First-principles data

With DFT (PBEsol), we obtain for rock-salt ZrS [Fm-3m] a unit cell volume (Z = 4) of 137.3 Å³.